orthorhombic thulium sesquisulfide in No. 62; DFT-r2SCAN; electron effective mass along the b axis: 0.35 m₀; electron m* (∥ c): 0.48 m₀; conduction-band effective mass along a: 0.57 m₀
Tl2FePd3S6 in P-3m1; DFT-r2SCAN; electron effective mass in the ab plane: 1.4 m₀; electron m* (∥ c): 1.3 m₀
Cs2Mn3Te4 in Ibam; r2SCAN+rVV10; conduction-band effective mass along a: 1.7 m₀; electron m* (∥ c): 4.5 m₀; electron effective mass along the b axis: 5.0 m₀
trigonal LiCaCrF6 in No. 149; r2SCAN+U; electron effective mass in the ab plane: 14 m₀; electron m* (∥ c): 8.7 m₀
monoclinic Li2MgPuSe4 in No. 10; DFT-r2SCAN; effective mass of electrons at an angle of 2° to [10−1]: 4.9 m₀; electron effective mass along the b axis: 19 m₀; effective mass of electrons at an angle of 2° to [101]: 23 m₀
tetragonal FrLiMnS2 in No. 119; r2SCAN+rVV10; electron effective mass in the ab plane: 1.4 m₀; electron m* (∥ c): 10 m₀
triclinic C6H4BF3N2Se in No. 2; r2SCAN+rVV10; effective mass of electrons at an angle of 14° to the normal of the (100) plane: 1.4 m₀; effective mass of electrons at an angle of 11° to [1−1−1]: 6.3 m₀; effective mass of electrons at an angle of 2° to [01−1]: 45 m₀
trigonal Mn2PtO6 in No. 150; r2SCAN+U; electron effective mass in the ab plane: 2.0 m₀; electron m* (∥ c): 1.8 m₀
Cs2SnTe4 in Pnma; r2SCAN+rVV10; electron effective mass along the b axis: 0.61 m₀; conduction-band effective mass along a: 0.65 m₀; electron m* (∥ c): 0.88 m₀
C16H10BrF3N2O in P-1; r2SCAN+rVV10; electron effective mass at 2° from the b axis: 6.9 m₀; electron effective mass at 12° from the a axis: 43 m₀
monoclinic C4H6S3 in No. 14; r2SCAN+rVV10; conduction-band effective mass along a: 1.6 m₀; electron effective mass along the b axis: 4.9 m₀
monoclinic NdYBr5 in No. 11; r2SCAN+rVV10; electron effective mass along the b axis: 0.85 m₀; electron effective mass at 2° from the a axis: 2.2 m₀; electron effective mass in a direction tilted 2 degrees from the perpendicular to the ab plane: 10 m₀
orthorhombic CaHf4N6 in No. 63; DFT-r2SCAN; conduction-band effective mass along a: 0.36 m₀; electron effective mass along the b axis: 0.92 m₀; electron m* (∥ c): 1.9 m₀
ZnPt3O6 in Cmmm; DFT-r2SCAN; electron m* (∥ c): 1.4 m₀; electron effective mass along the b axis: 3.2 m₀; conduction-band effective mass along a: 3.2 m₀
tetragonal CsS2 in No. 122; r2SCAN+rVV10; electron effective mass in the ab plane: 2.0 m₀; electron m* (∥ c): 2.2 m₀
monoclinic MgNiGe2O6 in No. 15; r2SCAN+U; m_e* at 15° from c: 0.35 m₀; electron effective mass perpendicular to that direction: 0.38 m₀
orthorhombic CsHfON in No. 29; DFT-r2SCAN; electron m* (∥ c): 0.76 m₀; conduction-band effective mass along a: 0.98 m₀; electron effective mass along the b axis: 8.5 m₀
monoclinic Ac(CN2)F in No. 11; DFT-r2SCAN; electron effective mass at 3° from the a axis: 0.86 m₀; electron effective mass along the b axis: 0.90 m₀; electron effective mass in a direction tilted 3 degrees from the perpendicular to the ab plane: 1.1 m₀
tetragonal AgHg2GaS4 in No. 121; DFT-r2SCAN; electron effective mass in the ab plane: 0.10 m₀; electron m* (∥ c): 0.096 m₀
RbH3 in R3m; DFT-r2SCAN; electron effective mass in the ab plane: 1.9 m₀; electron m* (∥ c): 0.61 m₀
monoclinic K3YSc2S6 in No. 12; DFT-r2SCAN; electron effective mass along the b axis: 0.64 m₀; electron effective mass at 4° from the a axis: 0.67 m₀; electron effective mass in a direction tilted 4 degrees from the perpendicular to the ab plane: 1.1 m₀
tetragonal Ti3Au4Sn4 in No. 121; DFT-r2SCAN; electron effective mass in the ab plane: 1.4 m₀; electron m* (∥ c): 0.69 m₀
Ba2ScHO3 in I4mm; DFT-r2SCAN; electron effective mass in the ab plane: 0.71 m₀; electron m* (∥ c): 0.73 m₀
triclinic V2O3F3 in No. 1; r2SCAN+U; electron effective mass at 8° from the b axis: 3.5 m₀; electron effective mass at 8° from the a axis: 3.9 m₀; m_e* (⊥ ab): 29 m₀
trigonal SrMgVF6 in No. 163; r2SCAN+U; electron effective mass in the ab plane: 0.55 m₀; electron m* (∥ c): 0.57 m₀
TlSbP2Se6 in P21; r2SCAN+rVV10; effective mass of electrons at an angle of 11° to [10−1]: 0.61 m₀; effective mass of electrons at an angle of 10° to [101]: 1.4 m₀; electron effective mass along the b axis: 2.3 m₀
Pr3NbO4Cl6 in P63/m; DFT-r2SCAN; electron effective mass in the ab plane: 17 m₀; electron m* (∥ c): 0.56 m₀
monoclinic K2NpSbTe4 in No. 10; r2SCAN+rVV10; electron effective mass along the b axis: 0.15 m₀; electron effective mass at 3° from the a axis: 0.36 m₀; electron effective mass in a direction tilted 3 degrees from the perpendicular to the ab plane: 0.63 m₀
orthorhombic Rb2NaSrCl5 in No. 36; r2SCAN+rVV10; conduction-band effective mass along a: 0.41 m₀; electron m* (∥ c): 0.46 m₀; electron effective mass along the b axis: 0.48 m₀
Li2SrUCl8 in Cmmm; r2SCAN+U; electron effective mass along the b axis: 2.9 m₀
MgTa2O6 in P321; DFT-r2SCAN; electron effective mass in the ab plane: 8.1 m₀; electron m* (∥ c): 0.96 m₀
orthorhombic Na2PbPuF8 in No. 47; DFT-r2SCAN; conduction-band effective mass along a: 4.8 m₀